DFT results

Within r²SCAN, AlHg$_2$AgSe$_2$S$_2$ (space group Cm) is found to have a volume of the conventional unit cell of 405.0 Å³ and a number of formula units Z of 2.
Co$_2$AgSbTe$_4$ (space group I-42m) was studied in SevenNet-l3i5 (machine-learned potential), where its cell volume (Z = 2) equals 459.7 Å³.
Within r²SCAN, La2SnTe (space group I41/amd) is found to have a volume of the conventional unit cell (Z = 4) of 565.3 Å³ and a volume per atom of 35.33 Å³.
CrMn2AlB4 (space group Pmmm) was studied in MACE-MPA-0 (machine-learned potential), where its unit cell volume equals 68.47 Å³, its number of formula units Z equals 1 and its volume per atom equals 8.559 Å³.
antifluorite Rb$_2$O was studied in r²SCAN, where its unit-cell volume (12 atoms) equals 307.1 Å³ and its volume per atom equals 25.59 Å³.
Within r²SCAN, BaPF (space group Cmcm) is found to have a unit cell volume of 269.2 Å³ and a number of atoms in the cell of 12.
Within LDA, 3C-SiC (space group F-43m) is found to have a cell volume V (8 atoms) of 81.06 Å³.
Within r²SCAN, KTlZn2F6 (space group Fm-3m) is found to have a volume of the conventional unit cell of 547.0 Å³ and a number of formula units Z of 4.
Sn5Se6 (space group C2/m) was studied in r²SCAN+rVV10, where its cell volume V (22 atoms) equals 594.9 Å³.
Pt$_3$Ni$_5$ (space group I-4m2) was studied in PBEsol, where its unit-cell volume (16 atoms) equals 196.3 Å³.
Within r²SCAN+U+rVV10, MnNaRb$_2$I$_6$ (space group R-3m) is found to have a unit cell volume (hexagonal axes, 60 atoms) of 2401 Å³ and a volume per atom of 40.01 Å³.
LuBa$_2$CsS$_4$ (space group Cmmm) was studied in r²SCAN+rVV10, where its cell volume V (Z = 2) equals 480.3 Å³ and its volume per atom equals 30.02 Å³.
Within PET-OMAD-S (machine-learned potential), Cu$_2$Sr$_2$O$_5$ (space group Pbam) is found to have a cell volume (18 atoms) of 218.1 Å³.
Within PBE, Pb$_3$HgPt$_2$ (space group P-6m2) is found to have a unit-cell volume of 157.0 Å³ and a number of atoms in the cell of 6.
Al$_5$C$_3$N (space group P6$_3$mc) was studied in PET-OMAD-S (machine-learned potential), where its unit-cell volume (Z = 2) equals 203.9 Å³.
BiMg$_{14}$Ca (space group Amm2) was studied in r²SCAN, where its cell volume (32 atoms) equals 764.8 Å³.